{"compound": "YPdIn2", "space_group": "Cmcm, No. 63", "method": "r2SCAN", "total magnetic moment [μB per formula unit]": 0.00}